compound	space group	theory	result
HfTiNb2O8	C222	GGA-PBEsol	unit cell volume 308.5 Å³; number of formula units Z 2
MnGeS₃	P1̄	r²SCAN+rVV10	unit cell volume 1678 Å³; number of atoms in the cell 80